r2SCAN+U run on ZnMn2O4 (I4_1/amd) finished: specific heat capacity at constant volume cV (T = 298 K) = 0.555 J/g·K
PBEsol+DMFT run on β-MoB (Cmcm), uniaxial strain ε = -1.6% along [010] finished: largest lasting magnetic moment of any d shell in the paramagnetic regime = 0.072 Bohr magnetons, largest instantaneous d-shell magnetic moment = 1.716 Bohr magnetons, effective mass enhancement = 1.086
r2SCAN shifted to the HSE06 gap run on NaGdPdO3 (C2/m) finished: n∞ = 2.25, electronic dielectric constant = 5.04, refractive index at 589 nm = 2.38, Δn(λ → ∞) = 0.343, birefringence at a wavelength of 589 nm = 0.470, threshold energy for direct absorption of 1 per micrometer = 2.88 eV
r2SCAN+rVV10 run on Sn0.111Hf0.889Se2 (P-3m1), random alloy finished: volume = 25.5 Å^3/atom